When nine-layer rhombohedral BaRuO3 (-1.6% uniaxial strain along [0001]) is calculated with HSE12s+SOC, the energy relative to the unstrained structure is 2.507 meV atom⁻¹ and the σ (uniaxial, tension positive) is -3.651 GPa.
We ran r2SCAN+rVV10 on the ZrC(100)–MoSSe monolayer (Se side down) interface and found that its energy per unit area to separate the interface into unrelaxed slabs is 0.559 J m-2, its sheet-to-surface distance is 3.13 Å, its WF of the contact is 4.029 eV and its sheet-induced vacuum level shift is 0.825 eV.
When VPt in P4/mmm, tetragonal (+2% biaxial strain in the (001) plane) is calculated with WC, the wavenumber of the lowest-lying optical phonon at the Brillouin zone centre (negative if imaginary) is 159.4 cm-1.
We ran r2SCAN meta-GGA on Sr2Au3Al4Ge in P-4m2 and found that its average volume per atom is 21.2 Å³/atom.
When Ca2CoAuN in P4/mmm is calculated with r2SCAN meta-GGA (remark: metallic, and in good metals electrons carry most of the heat), the ratio of bulk modulus to shear modulus is 1.83, the P-wave velocity VP is 4.70 km s⁻¹, the vt is 2.64 km s⁻¹, the mean acoustic wave velocity is 2.94 km s⁻¹, the Debye characteristic temperature is 335 K and the κ_min is 0.81 W/mK.
We ran PBEsol+DMFT at 600 K on CoB2O4 in Cc and found that its relative DMFT spectral weight of the magnetic ions at the poorer gap edge (taken as 0 for no gap or a gap set by a wide band) is 92 %.
When Ag3WO3F3 in R3, rhombohedral is calculated with BLYP, the theoretical smallest valence-to-conduction band gap at the same k-point is 1.974 eV.
When the (011) surface of CdInGaSnP4 in P222 is calculated with r2SCAN+rVV10, the surface energy σ is 1.04 J m-2.
We ran r2SCAN meta-GGA on MgAg3Au2 in Cmmm, orthorhombic and found that its NN Mg–Au separation is 2.84 Å, its distance between nearest silver atoms is 2.87 Å and its NN Ag–Au separation is 2.88 Å.
When c-BP (-1% uniaxial strain along [110]) is calculated with GFN1-xTB (tight binding), the energy relative to the unstrained structure is 1.240 meV atom⁻¹ and the σ (uniaxial, tension positive) is -3.369 GPa.
When the (100) surface of CdZnTe2 in I-42d is calculated with r2SCAN+rVV10, the surface energy σ is 0.50 J m-2.
We ran r2SCAN+rVV10 on C12H17N4O6P in Pmn21 and found that its DOS effective mass md* of the conduction band is 3.9 m0, its effective DOS Nc (T = 300 K) is 1.9e+20 per cm³, its energy offset of the second conduction band from the first is 0.00 eV, its mh* is 19 m0, its density-of-states mass md* for holes is 12 m0 and its effective density of states in the valence band at 300 K is 1e+21 per cm³.